{"formula": "CuAl2-type Fe2B", "xc": "LAK", "a [angstrom]": 5.206, "lattice constant c [angstrom]": 4.265, "lab value": "a = 5.11 Å (tetragonal)"}
{"formula": "Sr2In2Bi2P", "sg": "C2/m", "xc": "r²SCAN+rVV10", "imaginary part of the interband dielectric function at 3 eV": 11, "imaginary part of the interband dielectric function at 5 eV": 5.7}
{"formula": "CoNiP", "sg": "P4/nmm", "xc": "DFT (r2SCAN)", "formation energy [eV per atom]": -0.4}
{"formula": "Cd6Mg2Se5Te3", "sg": "P3m1", "xc": "DFT (r2SCAN)", "calculated lowest direct bandgap [eV]": 0.736}
{"formula": "RhCu5Zn6", "sg": "Cmmm", "xc": "DFT (r2SCAN)", "spectral width of the hyperbolic regime [eV]": 0.00, "⟨ε2^inter⟩ (800–2500 nm)": 46}
{"formula": "Zr3RhSe", "sg": "Cmcm", "xc": "DFT (r2SCAN)", "Zr 4d orbital occupancy per atom": 3.0, "EF-referenced center of mass of the occupied Zr 4d partial DOS [eV]": -2.30, "Rh 4d orbital occupancy per atom": 8.2, "EF-referenced center of mass of the occupied Rh 4d partial DOS [eV]": -3.28, "Se 4p orbital occupancy per atom": 4.4, "EF-referenced center of mass of the occupied Se 4p partial DOS [eV]": -5.41}
{"formula": "NbOF3", "sg": "P-42_1m", "xc": "r²SCAN+rVV10", "average QTAIM charge of Nb [e]": 3.02, "average QTAIM charge of O [e]": -1.08, "average QTAIM charge of F [e]": -0.65}
{"formula": "TiSiSb", "sg": "P4/nmm", "xc": "PET-MAD-S 1.6 (machine-learned potential)", "bulk modulus B [GPa]": 103}